With r²SCAN, we obtain for Ca₃GaO in Pm3̄m a N(E) within ~0.4 eV of E_F of 0.529 states/eV per atom and a Γ-point frequency of the computational cell's topmost phonon branch of 350.6 cm-1.

With r²SCAN+D3(BJ), we obtain for Na substituting for Sr in SrCa2ZnN in Pmmm (1 in 6) a N(E) within ~0.4 eV of E_F of 0.633 states/eV per atom.

With SCAN, we obtain for Re substituting for Ti in TiRh3 in Pm-3m (25% Re) a N(E) within ~0.4 eV of E_F of 0.617 states/eV per atom.

With HSE06, we obtain for VW₃Se₅Te₃ in P3m1 a N(E) within ~0.4 eV of E_F of 0.297 states/eV per atom, a spin polarization around the Fermi energy of 10.77 % and a maximum local spin moment of 1.829 μB.

Calculations on Pd at the Ni position in Ni₂GaSi in P4/mmm (site fraction 1/16) with SOGGA yield a N(E) within ~0.4 eV of E_F of 0.274 states/eV per atom.

Calculations on NiPd₄Bi in C2/m with LDA (VWN) yield a N(E) within ~0.4 eV of E_F of 1.020 states/eV per atom.

With LDA, we obtain for TiTaCr₄ in F4̄3m a N(E) within ~0.4 eV of E_F of 0.801 states/eV per atom.

Calculations on PtSn₄ in P3₁21 with HSE06 yield a N(E) within ~0.4 eV of E_F of 0.334 states/eV per atom.

Calculations on the (001) face of AuSn in Pnma (d_slab = 8.3 Å) with HSEsol yield a N(E) within ~0.4 eV of E_F of 0.359 states/eV per atom.

With rev-vdW-DF2, we obtain for HfTiRhAu3 in P4mm (1 + 1 superlattice) a N(E) within ~0.4 eV of E_F of 0.634 states/eV per atom.

With WC, we obtain for Ti₃NbAl₈ in Cm (uniaxially strained by +2% along [010]) a N(E) within ~0.4 eV of E_F of 0.457 states/eV per atom.

Calculations on Pd₃Pt₂Ni₃ in R3m (AFM, alternating (112̄0) planes) with rMS-RPBEl yield a N(E) within ~0.4 eV of E_F of 1.104 states/eV per atom and a maximum local spin moment of 0.979 μB.

Calculations on Zr at the Ta position (site 2 of 4) in Ta₄Nb₄AsP₇ in Cm (site fraction 1/8) with r²SCAN-L yield a N(E) within ~0.4 eV of E_F of 0.342 states/eV per atom.

With PBEsol, we obtain for V2W2CN3 in Fmm2 a N(E) within ~0.4 eV of E_F of 0.299 states/eV per atom.

Calculations on VCr₂W₃Pt₆ in C2/m with PBEsol yield a N(E) within ~0.4 eV of E_F of 0.827 states/eV per atom, a spin polarization around the Fermi energy of 18.31 %, an arithmetic mean of the Voigt and Reuss shear moduli of 155.4 GPa, a Hill Young's modulus E_H of 392.3 GPa, a Γ-point frequency of the computational cell's topmost phonon branch of 254.5 cm-1 and a maximum local spin moment of 1.844 μB.

With HSE06, we obtain for the neutral S vacancy (site 1 of 2) in La₄PtSeS₂ in P2/m (32-atom supercell) a N(E) within ~0.4 eV of E_F of 0.560 states/eV per atom.